intermetallic MgPdIn in Pm, No. 6
functional: r2SCAN+rVV10
cell volume V (Z = 2): 122.6 Å³

In2ZrBr3Cl3 in P1, No. 1
functional: r2SCAN+rVV10
cell volume V: 266.8 Å³
number of formula units Z: 1

rubidium manganese vanadium fluoride (Rb2MnVF6) in Fm-3m, No. 225
functional: r2SCAN+U
cell volume V (40 atoms): 598.0 Å³

WMoSi3C5 in R3m, No. 160
functional: SevenNet-l3i5 (machine-learned potential)
cell volume V (hexagonal axes): 342.3 Å³
number of atoms in the cell: 30

Zr3AlC2 MAX phase
functional: r2SCAN meta-GGA
cell volume V: 192.1 Å³
number of atoms in the cell: 12

In3AsS3 in Cm, No. 8
functional: GGA-PBEsol
cell volume V: 385.0 Å³
number of atoms in the cell: 14
volume per atom: 27.50 Å³

intermetallic NbW3 in R-3m, No. 166
functional: r2SCAN meta-GGA
cell volume V (hexagonal axes, 12 atoms): 196.2 Å³

lanthanum cobalt boride (LaCo2B2) in I4/mmm, No. 139
functional: PET-MAD-S 1.6 (machine-learned potential)
cell volume V: 131.1 Å³
number of atoms in the cell: 10

Y2GeO5 in C2/c
functional: GGA-PBEsol
cell volume V (Z = 8): 891.1 Å³

intermetallic Cr3Pt12Al in P4/mmm, No. 123
functional: PET-OMat-S (machine-learned potential)
cell volume V (16 atoms): 239.5 Å³

NiGe(BO3)2 in R-3, No. 148
functional: r2SCAN+U
cell volume V (hexagonal axes, Z = 3): 257.4 Å³

lanthanum silver tin sulfide (La3AgSnS7) in P6_3, No. 173
functional: r2SCAN+rVV10
cell volume V: 566.6 Å³
number of atoms in the cell: 24

intermetallic TaW2Mo5 in I4/mmm, No. 139
functional: EAM (force field)
cell volume V: 256.0 Å³
number of atoms in the cell: 16

caesium thorate in Immm, No. 71
functional: r2SCAN+rVV10
cell volume V (Z = 2): 269.2 Å³

indium(III) nitride
functional: r2SCAN meta-GGA
cell volume V: 62.56 Å³
number of atoms in the cell: 4

BaAl2B2O7 in R32, No. 155
functional: GGA-PBEsol
cell volume V (hexagonal axes): 533.7 Å³
number of atoms in the cell: 36

Sn5Se2Te3 in R-3m, No. 166
functional: GGA-PBEsol
cell volume V (hexagonal axes): 871.7 Å³
number of formula units Z: 3

Sc2GeN in P6_3/mmc, No. 194
functional: PET-OMat-S (machine-learned potential)
cell volume V: 124.4 Å³
number of formula units Z: 2

intermetallic YIn2Sn in P4/mmm, No. 123
functional: r2SCAN+rVV10
cell volume V: 98.60 Å³
number of atoms in the cell: 4

TiSi2O6 in C222, No. 21
functional: SevenNet-l3i5 (machine-learned potential)
cell volume V: 288.3 Å³
number of atoms in the cell: 18

intermetallic Y2ScNiZn2 in P2/m, No. 10
functional: MACE-MPA-0 (machine-learned potential)
cell volume V (6 atoms): 122.3 Å³

gallium bismuth telluride (Ga3BiTe2) in I4/mmm, No. 139
functional: LAK
cell volume V: 333.0 Å³
number of atoms in the cell: 12

intermetallic FeCo3 in Pm-3m, No. 221
functional: DFT-LDA
cell volume V: 40.69 Å³
number of atoms in the cell: 4
volume per atom: 10.17 Å³

gallium(III) phosphide
functional: r2SCAN meta-GGA
cell volume V (8 atoms): 164.5 Å³

AlBP2 in P3m1
functional: TM
cell volume V (4 atoms): 62.70 Å³

K4H2ClBr in P2/m
functional: r2SCAN+D4
cell volume V (Z = 1): 225.1 Å³

Mg2MnI3Br3 in P1
functional: rVV10
cell volume V: 278.4 Å³
number of formula units Z: 1

dirubidium oxide in I4_1/amd, No. 141
functional: GAM
cell volume V (Z = 4): 362.2 Å³
volume per atom: 30.18 Å³

magnesium platinum gold antimonide (Mg4PtAu3Sb4) in P-43m, No. 215
functional: PET-OMAD-S (machine-learned potential)
cell volume V (12 atoms): 262.1 Å³

MgGeO2 in C2/m
functional: GGA-PBE
cell volume V: 271.1 Å³
number of formula units Z: 4

intermetallic AgScZr2 in Pmm2, No. 25
functional: OFR2
cell volume V: 84.90 Å³
number of formula units Z: 1
volume per atom: 21.23 Å³

ErMn2O5 in Pbam
functional: r2SCAN+U
cell volume V: 344.0 Å³
number of formula units Z: 4